Simulation summary

Formula; Symmetry; Method; Unit cell volume [Å³]; Number of formula units Z
Ca₆AgAuSn₄; I4/mmm; DFT (PBEsol); 618.6; 2